Simulation summary

* orthorhombic LuFeO$_{3}$: HSE cell volume 220.7 Å³, number of formula units Z 4
* BeGePAs (space group R3m): MACE-MPA-0 (machine-learned potential) cell volume (hexagonal axes) 226.8 Å³, number of formula units Z 3, volume per atom 18.90 Å³
* Ba$_{4}$SrAu$_{2}$S$_{4}$O$_{4}$ (space group Immm): r²SCAN cell volume (30 atoms) 685.3 Å³
* SiS$_{2}$ (space group Pna2$_{1}$): r²SCAN cell volume (12 atoms) 265.9 Å³
* H4ZnO2Br2 (space group C2/m): GGA-PBEsol cell volume (Z = 2) 269.5 Å³
* Sc$_{2}$WC$_{2}$ (space group C2/c): r²SCAN cell volume 279.8 Å³, number of atoms in the cell 20
* AlLa2Y (space group P4mm): r²SCAN cell volume 124.6 Å³, number of atoms in the cell 4, volume per atom 31.14 Å³
* VIrCoGe (space group P4mm): MACE-MPA-0 (machine-learned potential) cell volume (4 atoms) 52.45 Å³, volume per atom 13.11 Å³
* PbTi$_{2}$SnO$_{6}$ (space group P4/mmm): GGA-PBEsol cell volume (Z = 1) 119.5 Å³, volume per atom 11.95 Å³
* grossite CaAl$_{4}$O$_{7}$: r²SCAN cell volume (Z = 4) 596.1 Å³
* GdPt$_{5}$ (space group P6/mmm): GGA-PBE cell volume (6 atoms) 111.3 Å³
* HfSi$_{4}$C$_{4}$Sn (space group Cm): GAM cell volume 270.8 Å³, number of atoms in the cell 20
* B$_{2}$AlInPAs$_{3}$ (space group Cm): SevenNet-0 (machine-learned potential) cell volume 301.6 Å³, number of formula units Z 2
* Cd$_{3}$Sn$_{3}$BiAs$_{2}$Sb$_{3}$ (space group Cm): r²SCAN cell volume 796.3 Å³, number of formula units Z 2
* Nb$_{2}$S$_{5}$ (space group Pmma): GGA-PBEsol cell volume 308.2 Å³, number of formula units Z 2
* LiGd$_{2}$ZnAl$_{2}$ (space group C2/m): r²SCAN cell volume (Z = 2) 244.8 Å³, volume per atom 20.40 Å³
* K2PtSe2 (space group Immm): r²SCAN+rVV10 cell volume (Z = 2) 263.9 Å³, volume per atom 26.39 Å³
* K2InNpBr8 (space group P2/m): r²SCAN+rVV10 cell volume 426.1 Å³, number of atoms in the cell 12, volume per atom 35.51 Å³
* CdZnSeTe (space group P3m1): Stillinger-Weber (force field) cell volume 222.9 Å³, number of formula units Z 2
* CsNaLiNiO$_{2}$ (space group I$\bar{4}$m2): PET-OMat-S (machine-learned potential) cell volume (Z = 2) 202.4 Å³
* LaIn$_{2}$Sn (space group P4/mmm): r²SCAN cell volume 109.1 Å³, number of formula units Z 1
* Eu3Sm2Sb3 (space group P63/mcm): PBE+U cell volume 520.2 Å³, number of atoms in the cell 16
* Pd$_{6}$C (space group C2/m): r²SCAN cell volume (Z = 2) 195.7 Å³
* V$_{2}$GaS$_{4}$ (space group Fd$\bar{3}$m): GGA-PBEsol (remark: not the ground state) cell volume 992.4 Å³, number of atoms in the cell 56, volume per atom 17.72 Å³